Computed values

According to r2SCAN+rVV10, SnCl$_{2}$F$_{2}$ (space group P-1, No. 2) has a theoretical minimum direct band gap with spin-orbit coupling of 3.10 eV.
According to r2SCAN+rVV10, PbS (space group P6$_{3}$/m, No. 176) has a theoretical minimum direct band gap with spin-orbit coupling of 1.36 eV. In the lab, PbS (rocksalt, Fm-3m) shows a smallest direct gap of 0.41 eV (300 K, direct).
At the r2SCAN meta-GGA level, YNbNi$_{2}$Sn$_{2}$ (space group Pmn2$_{1}$, No. 31) shows a theoretical minimum direct band gap with spin-orbit coupling of 0.62 eV.
At the r2SCAN meta-GGA level, Rb$_{2}$NpNb$_{3}$O$_{12}$ (space group R-3m, No. 166) shows a theoretical minimum direct band gap with spin-orbit coupling of 0.81 eV.